Computed values

Pd5Sn (Cmmm), (010) surface, 11.4 Å film
functional: rev-vdW-DF2
electronic density of states near the Fermi level (within about 0.2 eV): 0.948 states/eV per atom

MnRu2PtNi4 (P4/mmm), keeping the MnCo2PtNi4 lattice
functional: vdW-DF2
electronic density of states near the Fermi level (within about 0.2 eV): 1.341 states/eV per atom
spin polarization around the Fermi energy: 13.11 %
maximum local spin moment: 2.245 μ_B

Sc2ZrO (10-10) (P63/mmc), 5.4 Å thick film
functional: r2SCAN
remark: doubtful: the average over energy may be far from the value at the Fermi level itself, and can even change the other way
electronic density of states near the Fermi level (within about 0.2 eV): 1.010 states/eV per atom

MnBiO4, film with its surfaces parallel to the (110) planes, film thickness ~8 Å, plane indexed on the ordered lattice, Se replacing the outermost O atoms
functional: HSE06
electronic density of states near the Fermi level (within about 0.2 eV): 0.194 states/eV per atom
spin polarization around the Fermi energy: 100 %
maximum local spin moment: 3.248 μ_B

WC-type hafnium monosulfide, -1.2% equibiaxial strain in (11-20)
functional: LDA (VWN)
electronic density of states near the Fermi level (within about 0.2 eV): 0.075 states/eV per atom

Ta3TiVC5 (I4mm)
functional: OFR2
electronic density of states near the Fermi level (within about 0.2 eV): 0.404 states/eV per atom

Co2Ir4GaAl (P4/mmm)
functional: r2SCAN+rVV10
electronic density of states near the Fermi level (within about 0.2 eV): 0.391 states/eV per atom
spin polarization around the Fermi energy: -27.02 %
polycrystalline shear modulus in the Voigt-Reuss-Hill approximation: 106.3 GPa
Hill Young's modulus E_H: 281.1 GPa
C11: 444.7 GPa
C12: 136.5 GPa

TaPd2 (Immm)
functional: r2SCAN+SOC
electronic density of states near the Fermi level (within about 0.2 eV): 0.559 states/eV per atom
average v_F: 5.268 10⁵ m/s

AgCuS6 (C2/m), ultrathin sheet, thickness of 2 layers
functional: TM
electronic density of states near the Fermi level (within about 0.2 eV): 0.345 states/eV per atom

Ca2FePtO6 (R-3)
functional: PBEsol
electronic density of states near the Fermi level (within about 0.2 eV): 0.369 states/eV per atom
spin polarization around the Fermi energy: 44.64 %
maximum local spin moment: 2.742 μ_B

ZrPtSe2Te2 (P-3m1)
functional: rev-vdW-DF2
electronic density of states near the Fermi level (within about 0.2 eV): 0.342 states/eV per atom

In2AlNAs2 (P3m1), keeping the In2AlNSb2 lattice
functional: BLYP
electronic density of states near the Fermi level (within about 0.2 eV): 0.145 states/eV per atom